Crystal	Space group	Case	Functional	Cleavage energy Ecl [J m-2]
SnSb₂Te₄	R3̄m	two-dimensional (2D) nanosheet, 1 layer	rev-vdW-DF2	0.4
HgPbTe₂	P3m1	two-dimensional (2D) nanosheet, 3 layers	r²SCAN+D3(BJ)	0.3
ordered SnSTe₀.₇₅Se₀.₂₅	P3m1	two-dimensional (2D) nanosheet, 1 layer	PBEsol+D3	0.5
monoclinic InSe	-	two-dimensional (2D) nanosheet, 2 layers	PBE+D3(BJ)	0.5